Simulation summary

Compound; Space group; Theory; Result
La6C2NCl3; C2/m; DFT (r2SCAN); "electric field gradient Vzz at C 0.55 ×10²¹ V/m²; EFG asymmetry (C) 0.02; electric field gradient Vzz at N 0.47 ×10²¹ V/m²; EFG asymmetry (N) 0.13; N quadrupolar coupling magnitude 0.231 MHz; highest-frequency N NQR line 0.181 MHz"
Zr6GaBi2; P-62m; PBEsol with spin–orbit coupling; "Drude plasma energy 2.0 eV; ⟨v_F²⟩^(1/2) 0.32 ×10⁶ m/s; spin-summed Fermi-level DOS 0.33 per eV per atom; electron-phonon coupling parameter λep 0.16; electron-phonon coupling parameter for transport 0.17; energy below which phonons contribute 50% of the transport coupling constant λtr 18 meV"